Computed values

We ran r2SCAN on Sc4Ni2Pd (R-3m, rhombohedral) and found that its elastic constant (C11) is 139 GPa, its elastic constant (C12) is 75.2 GPa, its elastic constant (C13) is 71.3 GPa, its elastic constant (C33) is 130 GPa, its elastic constant (C44) is 52.6 GPa and its elastic constant (C14) is 15.8 GPa.